Simulation summary

Task: estimate the MS-PBEl result for NiCu3 (P63/mmc).
Answer: volume of the conventional unit cell (8 atoms) 88.99 Å³ and volume per atom 11.12 Å³

Q: What does rVV10 give for ZrCu (Pm-3m)?
A: The unit cell volume (2 atoms) is 35.36 Å³ and the volume per atom is 17.68 Å³.

Task: estimate the PET-OMAD-S (machine-learned potential) result for MoW2Si4Ge2 (C2).
Answer: cell volume V (Z = 2) 248.7 Å³

Q: What does r²SCAN+rVV10 give for SnFr4Te2Se (Cm)?
A: The conventional cell volume is 814.4 Å³ and the number of formula units Z is 2.

Task: estimate the rev-vdW-DF2 result for LiGaSTe (P3m1).
Answer: cell volume 180.6 Å³ and number of atoms in the cell 8

Q: What does DFT (r2SCAN) give for RuTi2B2 (P4/mbm)?
A: The conventional cell volume is 108.8 Å³ and the number of formula units Z is 2.

Task: estimate the DFT (r2SCAN) result for ZnBe4SeTe4 (Imm2).
Answer: unit cell volume 453.3 Å³ and number of atoms in the cell 20

Q: What does BLYP give for fcc copper?
A: The volume of the unit cell (4 atoms) is 49.74 Å³.

Task: estimate the DFT (r2SCAN) result for SrLa (Pm-3m).
Answer: cell volume (2 atoms) 90.72 Å³

Task: estimate the PBE+U result for Ir2FeSr3O9 (Cmcm).
Answer: unit cell volume 775.8 Å³ and number of formula units Z 4

Q: What does DFT (r2SCAN) give for Ti2Zr3Si3B (P63/mcm)?
A: The unit cell volume (18 atoms) is 289.4 Å³.

Q: What does PBE+D3 give for rhombohedral elemental bismuth (R-3m)?
A: The cell volume (hexagonal axes) is 213.1 Å³ and the number of atoms in the cell is 6.

Task: estimate the optB86b-vdW result for TiOI2 (Imm2).
Answer: unit cell volume 208.2 Å³ and number of formula units Z 2

Task: estimate the rev-vdW-DF2 result for AgH4WNS4 (I-4).
Answer: unit-cell volume (22 atoms) 363.2 Å³

Q: What does DFT (PBEsol) give for NbCrPbSrO6 (F-43m)?
A: The volume of the conventional unit cell is 485.9 Å³, the number of atoms in the cell is 40 and the volume per atom is 12.15 Å³.

Q: What does DFT (r2SCAN) give for AgEuSb (P63/mmc)?
A: The cell volume (6 atoms) is 162.6 Å³.